Simulation summary

According to r²SCAN+rVV10, TlGdSiS4 (space group P21) has an electron density of states mass of 9.9 m_e, an effective density of conduction states at 300 K of 7.8e+20 per cm³, a distance to the next conduction band of its spin of 0.01 eV, a hole mass of 1.3 m_e, a hole density of states mass of 2.8 m_e and an effective density of valence states at 300 K of 1.2e+20 per cm³.

According to DFT-r2SCAN, Hf₂HgN (space group P6₃/mmc, #194) has a formation energy of -1.1 eV/atom.

At the r²SCAN+rVV10 with HSE06 band edges level, a fluorine dopant on a sulfur site in KTbS₂ (space group R3̄m, #166) (at the chemical potential limit most favorable to the defect) shows a formation energy with Fermi level at valence band top (charge +1) of -1.97 eV and a formation energy with Fermi level at valence band top (charge 0) of 1.17 eV.

According to r²SCAN with HSE06 band edges, a magnesium dopant on a thulium site in Tm₄O₄(BO₃)Cl (space group P2₁/c, #14) (on the 4e position, fractional coordinates 0.32, 0.61, 0.78) (remark: further charges may be stable) has a zero phonon line (electron capture at charge 0) of 5.02 eV, a relaxation energy (electron capture at charge 0) of 1.58 eV, a mean phonon energy (electron capture at charge 0) of 55 meV, a lower bound on the Huang Rhys factor (electron capture at charge 0) of 28.7, a classical barrier to nonradiative capture (electron capture at charge 0) of 1.88 eV and an emission peak if radiative (electron capture at charge 0) of 3.44 eV.

According to r²SCAN+rVV10, CsCaI₂Br (space group P4/mmm, #123) has a formation energy of -2.0 eV/atom.

According to rVV10, C₅₂H₄₆O₄ (space group P1̄, #2) (at 4 GPa) has a theoretical smallest direct gap of 1.794 eV.

According to DFT-r2SCAN, HfCoNiSn (space group F4̄3m, #216) has an interband ε2 (3 eV) of 14 and an interband ε2 (5 eV) of 14.

According to r²SCAN+rVV10, Ba₅Sb₂ (space group C2/c, #15) has a mean electron effective mass of 1.50 m_e.

According to DFT-r2SCAN, the (101̄0) Ti₂AlC MAX phase surface (Ti₂Al termination above 2 C) has an outer atoms move out from slab middle (Ti) of -0.20 Å and an outer atoms move out from slab middle (Al) of -0.39 Å.

At the r²SCAN+rVV10 level, Rb3CeBi2S6 (space group C2/m) shows an electrons per atom (filled shells, Rb 4p) of 6.0, a band centre from the valence band top (filled shells, Rb 4p) of -11.95 eV, an electrons per atom (filled shells, Ce 5d) of 1.7, an electrons per atom (filled shells, Ce 4f) of 1.2, a band centre from the valence band top (filled shells, Ce 4f) of -0.27 eV and an electrons per atom (filled shells, Bi 6s) of 2.0.

According to r²SCAN+rVV10, C₃₇H₁₈Cl₁₂O₆P₂ (space group R3, #146) has an electrons per atom (filled shells, C 2p) of 2.7, a band centre from the valence band top (filled shells, C 2p) of -5.35 eV, an electrons per atom (filled shells, H 1s) of 0.7, a band centre from the valence band top (filled shells, H 1s) of -6.03 eV, an electrons per atom (filled shells, P 3p) of 1.7 and a band centre from the valence band top (filled shells, P 3p) of -6.94 eV.

According to DFT-r2SCAN, Nb₂Ga₃ (space group Fdd2, #43) has a states at the Fermi level of 0.46 per eV per atom.